crystal, space group, functional, remark, result
hexagonal BaCuAs, "P63/mmc, No. 194", r2SCAN meta-GGA, -, unit cell volume 150.7 Å³; number of atoms in the cell 6
monoclinic KSeO2Cl, "P21/m, No. 11", r2SCAN meta-GGA, -, unit cell volume (Z = 2) 223.9 Å³; volume per atom 22.39 Å³
orthorhombic K2AgBi, "Cmcm, No. 63", DFT-LDA, -, unit cell volume (Z = 4) 522.9 Å³; volume per atom 32.68 Å³
monoclinic Ir16ZnSi15, "Cm, No. 8", r2SCAN meta-GGA, -, unit cell volume 894.7 Å³; number of formula units Z 2
Th3P4-type La3S4, -, r2SCANh, -, unit cell volume 669.8 Å³; number of atoms in the cell 28; volume per atom 23.92 Å³
Cd5Hg3Se6Te2, R3m, MACE-MPA-0 (machine-learned potential), -, unit cell volume (hexagonal axes) 1548 Å³; number of formula units Z 3
YMoO3, Pnma, CHGNet 0.3.0 (machine-learned potential), not the ground state, unit cell volume 259.4 Å³; number of atoms in the cell 20
rhombohedral In3GaSbAs3, "R3m, No. 160", LC-ωPBE+SOC, -, unit cell volume (hexagonal axes) 644.4 Å³; number of formula units Z 3
rhombohedral Ta3Mo2, "R-3m, No. 166", HSE06 hybrid DFT, -, unit cell volume (hexagonal axes) 252.8 Å³; number of atoms in the cell 15
tetragonal Sr2IrO4, "I4/mmm, No. 139", r2SCAN meta-GGA, -, unit cell volume 193.8 Å³; number of formula units Z 2
Cs3LaCl6, R3, r2SCAN0, -, "unit cell volume (hexagonal axes, Z = 3) 1267 Å³"
WC-type MoN, P-6m2, HSE06 hybrid DFT, -, unit cell volume (Z = 1) 19.69 Å³
tetragonal RuCoIrSi6, "I4mm, No. 107", MACE-MPA-0 (machine-learned potential), -, unit cell volume 261.4 Å³; number of formula units Z 2; volume per atom 14.52 Å³
In5B3As5Sb3, R3m, DFT (PBEsol), -, "unit cell volume (hexagonal axes, 48 atoms) 1177 Å³"
Ba2ZnMoO6, Fm-3m, SevenNet-0 (machine-learned potential), -, unit cell volume (Z = 4) 557.5 Å³
CH7N7O4, Pc, HSE06+D3(BJ), -, unit cell volume (Z = 2) 355.0 Å³; volume per atom 9.341 Å³
tetragonal SrTiNiAs2, "I-4m2, No. 119", SCAN+rVV10, -, unit cell volume (Z = 2) 199.1 Å³
triclinic Zr2Te4O11Cl2, "P-1, No. 2", r2SCAN+rVV10, -, unit cell volume (Z = 2) 637.6 Å³
As2O3, R3c, r2SCAN meta-GGA, -, "unit cell volume (hexagonal axes, 60 atoms) 927.0 Å³"
AgY2, P4/mmm, DFT-LDA, -, unit cell volume (Z = 2) 148.1 Å³; volume per atom 24.69 Å³
monoclinic ZnPdAg3, "Cm, No. 8", r2SCAN meta-GGA, -, unit cell volume (Z = 6) 482.3 Å³
trigonal BaKNiF6, "P312, No. 149", DFT (PBEsol), -, unit cell volume (9 atoms) 152.8 Å³
BaSc2TiO6, R32, PBE+U+D3(BJ)-ATM, -, "unit cell volume (hexagonal axes, Z = 3) 395.6 Å³"
rhombohedral AgYPo2, "R-3m, No. 166", DFT (PBEsol), -, "unit cell volume (hexagonal axes, Z = 3) 359.0 Å³"
Heusler YCu2In, Fm-3m, PET-OMAD-S (machine-learned potential), -, unit cell volume (16 atoms) 279.5 Å³
CrCoF2Cl2, Cmmm, DFT (PBE), -, unit cell volume (12 atoms) 188.2 Å³; volume per atom 15.69 Å³
Ba2SrCr3O9, P1, PBE+U, -, unit cell volume 200.1 Å³; number of formula units Z 1
tetragonal Cr9CoB6, "I4/m, No. 87", r2SCAN meta-GGA, -, unit cell volume 292.5 Å³; number of formula units Z 2
orthorhombic Sr3Pd2Cu3, "Cmcm, No. 63", r2SCAN meta-GGA, -, unit cell volume (32 atoms) 769.0 Å³; volume per atom 24.03 Å³
orthorhombic YCd2, "Cmcm, No. 63", vdW-DF3-opt2, -, unit cell volume (12 atoms) 282.8 Å³; volume per atom 23.57 Å³
orthorhombic TiNbW2N4, "Pmm2, No. 25", r2SCAN meta-GGA, -, unit cell volume (Z = 1) 81.62 Å³
monoclinic CaFe2I6, "C2/m, No. 12", r2SCAN+rVV10, -, unit cell volume 624.9 Å³; number of atoms in the cell 18